Simulation summary

1. C26H22MnN12 in #2: r2SCAN+rVV10 other spins edge below the valence band top 1.39 eV, other spins edge above the conduction band bottom 0.11 eV
2. CoZr3 (001) in #63, nonmagnetic calculation: DFT (PBEsol) work function 3.03 eV
3. AgBiP2S6 in P-1: r2SCAN+rVV10 electrons per atom (filled shells, Ag 4d) 9.9, band centre from the valence band top (filled shells, Ag 4d) -2.79 eV, electrons per atom (filled shells, Bi 6s) 2.0, band centre from the valence band top (filled shells, Bi 6s) -10.36 eV, electrons per atom (filled shells, Bi 6p) 2.1, electrons per atom (filled shells, P 3p) 2.9
4. Al2Ba3As4 in #62: r2SCAN+rVV10 energy above hull 0.0 meV/atom, cohesive energy 4.12 eV/atom, density 4.88 g/cm³; vs expt.: Al2Ba3As4 (orthorhombic): density = 4.909 g/cm³ (200 K, from X-ray cell)
5. ordered NaBr0.8Cl0.2 in #71: r2SCAN+rVV10 electron effective mass 0.34 electron masses
6. PtSr3Ba in #31: r2SCAN+rVV10 plasma frequency 1.69 eV, rms Fermi velocity 3.07 ×10⁵ m/s, resistivity times mean free path 56.5 ×10⁻¹⁶ Ω m², lowest plasma frequency 1.25 eV, highest plasma frequency 2.04 eV, resistivity times mean free path along best axis 39.7 ×10⁻¹⁶ Ω m²
7. BiLaCaTe in #160, electrons in the conduction band: HSE06+SOC Seebeck coefficient at 900 K (doping 1e+18 per cm³) -99 μV/K, Seebeck coefficient at 900 K (doping 1e+19 per cm³) -139 μV/K, Seebeck coefficient at 900 K (doping 1e+20 per cm³) -198 μV/K, Seebeck coefficient at 900 K (doping 1e+21 per cm³) -75 μV/K
8. Bi3Ba4 in #220: r2SCAN meta-GGA superconducting temperature at other mu star (0.10) 0.40 K, superconducting temperature at other mu star (0.16) 0.00 K